Crystal  Symmetry  Functional  Remark  Result
Al1 Cu2 Pd1  F-43m, No. 216  BEEF-vdW  -  volume of the unit cell (Z = 4) 218.1 Å³; volume per atom 13.63 Å³
MgMo2Pt3  P4/mmm  HSE06  -  unit cell volume (Z = 1) 90.47 Å³; volume per atom 15.08 Å³
Cd6 Co1  R-3, No. 148  HSE06  doubtful  unit cell volume (hexagonal axes, 21 atoms) 430.3 Å³
orthorhombic lanthanum rhodate  -  r2SCAN  -  unit cell volume 250.8 Å³; number of formula units Z 4
Ba2 Ca1 S3  Immm, No. 71  r2SCAN  -  unit cell volume (12 atoms) 357.7 Å³; volume per atom 29.81 Å³
B2 La1 Re3  P6/mmm, No. 191  r2SCAN  -  cell volume V 86.04 Å³; number of atoms in the cell 6
Ga1 Ni2 Zn1  P4/mmm, No. 123  r2SCAN  -  unit-cell volume (4 atoms) 47.00 Å³
Cu6V2SeS7  R3m  r²SCAN+rVV10  -  volume of the unit cell (hexagonal axes, 48 atoms) 924.0 Å³
Al1 In1 O3  R32, No. 155  SevenNet-0 (machine-learned potential)  -  unit cell volume (hexagonal axes) 327.4 Å³; number of formula units Z 6
Cu1 In1 Pt2  I4/mmm, No. 139  PBEsol  -  unit cell volume 120.8 Å³; number of atoms in the cell 8
Au3 In4  I4/mmm, No. 139  PET-OMat-S (machine-learned potential)  -  unit cell volume (Z = 2) 316.0 Å³
Se4 Ta1 Ti1  P-3m1, No. 164  PBE+D3(BJ)  -  conventional cell volume (12 atoms) 254.4 Å³
Co1 Ni1  P4/nmm, No. 129  PBEsol  -  cell volume V (8 atoms) 82.86 Å³
HfTaW4C4  P2/m  r2SCAN  -  unit cell volume 121.1 Å³; number of formula units Z 1
Cd2 Se1 Te1  P3m1, No. 156  r2SCAN  -  cell volume V 128.1 Å³; number of formula units Z 1
C17H18OS2  Iba2  r²SCAN+rVV10  -  unit cell volume 1512 Å³; number of formula units Z 4
Mo1 Nb1 Si8 Ti4 W2  Amm2, No. 38  PET-OMAD-S (machine-learned potential)  -  volume of the conventional unit cell (32 atoms) 465.7 Å³
Cd5 Se4 Sn1 Te2  Pmm2, No. 25  r2SCAN  -  unit-cell volume (12 atoms) 310.3 Å³
Eu2 Nb1 O6 V1  P2_1/c, No. 14  r²SCAN+U  -  cell volume 247.8 Å³; number of atoms in the cell 20
C1 Ge1 Si2  Pmm2, No. 25  LDA  -  volume of the conventional unit cell (4 atoms) 59.81 Å³; volume per atom 14.95 Å³
Co1 Nb1 O6 Sn1  P2, No. 3  r²SCAN+U+rVV10  -  volume of the unit cell (72 atoms) 796.3 Å³
Mg3ZnO4  Pm  MACE-MPA-0 (machine-learned potential)  -  cell volume 97.42 Å³; number of atoms in the cell 8
BaGeO3  I41/a  HSE06  -  unit cell volume 2416 Å³; number of formula units Z 32
Ca2 Ge1 Mg2 Sn1  Imma, No. 74  LDA  -  unit-cell volume 589.1 Å³; number of formula units Z 4
LaGaF6  Fm-3m  r2SCAN  -  cell volume V (Z = 4) 601.0 Å³
In1 Nb4 Pd1  P2/m, No. 10  WC  -  unit cell volume (Z = 1) 105.4 Å³
La4 Sn3 Y1  I4/mcm, No. 140  MACE-MPA-0 (machine-learned potential)  -  unit cell volume (32 atoms) 1003 Å³
Ag3 Hf1 Na1 S4  P-43m, No. 215  vdW-DF3-opt1  -  volume of the conventional unit cell (9 atoms) 219.4 Å³
Cs3 F7 Mg2  I4/mmm, No. 139  r2SCAN  -  unit cell volume (Z = 2) 403.7 Å³
Hf1 Pt1 Si2  Pmc2_1, No. 26  PBE  -  conventional cell volume (Z = 2) 132.7 Å³
Co6Ir  C2/c  r2SCAN  -  unit-cell volume (28 atoms) 316.7 Å³
Ca1 In3 Ni1  Pnma, No. 62  r2SCAN  -  unit cell volume (Z = 4) 444.6 Å³; volume per atom 22.23 Å³